DFT results

## Sr2Bi2O5 [P21/c]
r2SCAN results
B/G: 1.87
compressional wave velocity: 3.71 km/s
shear wave velocity: 2.07 km/s
average sound velocity: 2.31 km/s
Debye temperature: 266 K
theoretical minimum κ_L: 0.66 W/m·K

## KHC4O4Cl2 [P1]
r2SCAN results
static k value: 6

## Ca2PtZn3 [P63/mmc]
r2SCAN results
elastic shear modulus: 34.9 GPa
elastic modulus (E): 90.3 GPa
Poisson ratio: 0.29
crystallographic density D_x: 6.92 g cm⁻³
modulus of hydrostatic compression: 72.1 GPa
A_U: 0.19

## NdRh4B4 [P42/nmc]
r2SCAN results
phonon free energy F_ph(50 K): 52 meV atom⁻¹
phonon free energy F_ph(100 K): 50 meV atom⁻¹
phonon free energy F_ph(200 K): 38 meV atom⁻¹
phonon free energy F_ph(298 K): 17 meV atom⁻¹
phonon free energy F_ph(600 K): -87 meV atom⁻¹
phonon free energy F_ph(1000 K): -281 meV atom⁻¹

## MgVO3 [Cmcm], Sb substituting for Mg, 1 in 6
WC results
calculated energy gap between occupied and unoccupied states: 0.404 eV

## Ag2Ga2SSe3 [R3m]
MACE-MPA-0 (machine-learned potential) results
remark: doubtful: it includes the strain energy of another functional's geometry
formation energy per atom: -0.1 eV atom⁻¹

## SrYCu10 [Pmmm]
r2SCAN results
⟨q_Bader⟩(Sr): 1.33 e
⟨q_Bader⟩(Y): 1.75 e
⟨q_Bader⟩(Cu): -0.31 e

## PtTeSe/W0.75Mo0.25S2 heterobilayer
r2SCAN+rVV10 with HSE06 band edges results
CBM of PtTeSe relative to W0.75Mo0.25S2: -0.585 eV

## BaYFe4O7 [P21]
r2SCAN+U results
hole effective mass along b: 18 m_0
m_h at 9° to [100]: 39 m_0

## Cs2Te4O9 (cesium tetratellurite) [I-42d]
r2SCAN + SOC results
spin splitting of the valence band: 0.00 meV
conduction-band spin splitting: 0.00 meV

## Mg2(BO3)F [Pnma], at 600 kelvin
r2SCAN results
phonon frequency at 50% of cumulative κ_lat (grain size 100 nm): 137 cm^-1
phonon frequency at 90% of cumulative κ_lat (grain size 100 nm): 331 cm^-1

## CaP [P-62m], electrons
HSE06 + SOC results
maximum S²σ/τ at 300 K: 19 ×10¹⁰ W/(m K² s)
maximum S²σ/τ at 600 K: 58 ×10¹⁰ W/(m K² s)
maximum S²σ/τ at 900 K: 100 ×10¹⁰ W/(m K² s)